Calculated properties

According to r²SCAN, Cs3Re2SF10 (I4/mmm, no. 139) has an average Bader charge of Cs of 0.95 e, an average Bader charge of Re of 2.41 e, an average Bader charge of S of -0.62 e and an average Bader charge of F of -0.70 e. At the r²SCAN level, Au7Bi2 (R-3m, no. 166) shows a reflectance (λ = 450 nm) of 55 %, a reflectance (λ = 550 nm) of 57 %, a reflectance (λ = 633 nm) of 64 % and a reflectance (λ = 650 nm) of 65 %. As measured, InN (P63mc) has a band gap of 0.7 eV (approximate). According to r²SCAN, InN (Pm-3n) has a calculated band gap of 0.23 eV. At the r2SCAN shifted to the HSE06 gap level, scandium oxysulphide (P63/mmc, no. 194) shows an ordinary index n_o at 589 nm (E ⊥ c) of 2.44 and a c-axis refractive index at 589 nm of 2.47. According to r2SCAN shifted to the HSE06 gap, La5AgTi2O7S5 (Pnma, no. 62) has a calculated energy difference ΔE (absorption onset minus band gap) of 0.15 eV, an optical absorption edge at 10 μm⁻¹ (direct transitions only) of 3.41 eV, a direct-transition absorption coefficient α(589 nm) of 0.00 per μm and an ideal solar cell efficiency η (thickness L = 0.5 μm, direct absorption) of 6.0 %. According to r2SCAN+U shifted to the HSE06 gap, MgFeAlO4 (Imma, no. 74) has an optical absorption edge at 1 μm⁻¹ (direct transitions only) of 4.33 eV, a calculated energy difference ΔE (absorption onset minus band gap) of 0.11 eV, an optical absorption edge at 10 μm⁻¹ (direct transitions only) of 4.70 eV, a direct-transition absorption coefficient α(589 nm) of 0.00 per μm and an ideal solar cell efficiency η (thickness L = 0.5 μm, direct absorption) of 0.0 %. According to r2SCAN+rVV10, MgCoCuZn2As3 (Pmm2) (remark: the magnetic order is undecided) has a highest magnetic moment on any atom of 0.82 μ_B, a spontaneous magnetization of 0.06 T, an absolute spin polarisation at the Fermi level of 20 % and an energy change from FM to the most stable non-FM ordering of 0.0 meV per magnetic atom. According to r²SCAN, ScRhSn (P63/mmc) has an imaginary part of the dielectric constant due to interband transitions at 3 eV of 12 and an imaginary part of the dielectric constant due to interband transitions at 5 eV of 8.9.